Computed values

Q: What does DFT (r2SCAN) give for the (001) face of triclinic Na3CuNb2Sb2O12 (P-1)?
A: The E_ads (H2O, metal/metalloid ion site) is -0.53 eV, the E_ads (CO, metal/metalloid ion site) is -1.29 eV and the E_ads(CO) − E_ads(H2O) on a metal or metalloid ion is -0.76 eV.